Within DFT (r2SCAN), K3Si3B2O10Cl (C2) is found to have a net magnetic moment μ of 0.00 μB/atom.
orthorhombic RbU2O6 (Pmc21, no. 26) was studied in DFT (r2SCAN), where its net magnetic moment μ equals 0.00 μB/atom.